First-principles data

formula, space group, case, theory, remark, result, lab value
Ba2SiTe4, P2_1/m, -, r2SCAN with spin–orbit coupling, -, undoped carriers of each sign (600 K) 2.6e+14 per cm³; undoped carriers of each sign (900 K) 3.7e+16 per cm³, -
Na3As-type trirubidium antimonide, -, V(Sb), r2SCAN+rVV10 with HSE06 band edges, further charges may be stable, unpaired electrons (charge +2) 1; unpaired electrons (charge +1) 0.00, -
AlGaAsSb, P3m1, -, DFT-r2SCAN, -, shear modulus (Hill average) 35.70 GPa; Young's modulus (Hill average) 89.53 GPa; elastic constant C11 109.1 GPa; elastic constant C12 39.50 GPa; elastic constant C13 27.32 GPa; elastic constant C33 140.5 GPa, -
Sn4In5Mg, P4/mmm, -, DFT-r2SCAN, elastically unstable, elastic constant (C11) 45.4 GPa; elastic constant (C12) 41.1 GPa; elastic constant (C13) 41.1 GPa; elastic constant (C33) 73.1 GPa; elastic constant (C44) -0.5 GPa; elastic constant (C66) 24.9 GPa, -
BiAg2LaO2S2, P4mm, -, DFT-r2SCAN, -, highest polar longitudinal frequency 516 cm-1, -
linzhiite (iron disilicide), -, "(1 1 0)-oriented surface, 7.6-Å-thick slab", PBEsol+DMFT, -, largest lasting moment of a d shell in the paramagnet 0.348 μB; largest instantaneous moment of a d shell 1.668 μB; mass enhancement of the quasiparticles 1.311, -
Sn2GaSb, I-42d, -, r2SCAN+rVV10, -, reflectance (450 nm) 48 %; reflectance (550 nm) 45 %; reflectance (633 nm) 44 %; reflectance (650 nm) 44 %, -
LaInAl3, Imma, -, DFT-r2SCAN, -, field gradient Vzz (La) -0.76 ×10²¹ V/m²; field gradient's asymmetry (La) 0.80; quadrupole coupling size (La) 3.77 MHz; highest NQR line (La) 0.754 MHz; field gradient Vzz (In) -10.6 ×10²¹ V/m²; field gradient's asymmetry (In) 0.80, -
ZnHg2CdTe4, P-42m, "neutral Hg(Cd), relative to the pure elements, supercell of 32 atoms", DFT-PBEsol, -, formation energy 0.5 eV, -
ilmenite-type sodium metaniobate, -, -, the RPA on formation and cohesion (on r2SCAN's orbitals), -, cohesive energy by the RPA 5.72 eV per atom; formation energy by the RPA -2.66 eV per atom, NaNbO3 (Pbcm): formation enthalpy -1315.9 kJ/mol (298 K)
CaBaLi2Sb2, P-3m1, -, DFT-HSE06, -, computed smallest direct gap 1.370 eV, -
Si (111)–Rh2Ge interface, -, -, r2SCAN with HSE06 band edges, -, electron barrier 0.709 eV; hole barrier 0.410 eV, -
SrSbF5, P2_1/c, -, DFT-r2SCAN, -, energy above hull 62 meV/atom; cohesive energy 4.45 eV/atom; density 4.40 g/cm³; formation energy with spin-orbit coupling -3.199 eV/atom, -
MnNbP(0 0 1) surface, Pnma, "Mn-terminated, with P beneath", DFT-r2SCAN, -, outer atoms move out from slab middle (Mn) 0.11 Å, -
AlPtTh, P-62m, -, DFT-r2SCAN, -, "electrons per atom (filled shells, Al 3p) 2.2; band centre from the Fermi level (filled shells, Al 3p) -2.89 eV", -
TiCo2Pt, P4/mmm, "-2.25% biaxial strain in the (001) plane, other dimensions held", mBEEF, doubtful, magnetic moment 0.5 μB per atom, -